Computed values

According to HSE06 hybrid DFT, monoclinic ZrTeO5 [C2/c, #15] has a high-frequency relative permittivity of 4.02, a refraction index of 2.01, a n_max − n_min of 0.151, a R (below E_g) of 0.112 and an electronic polarisability of 10.6 Å³ per formula unit.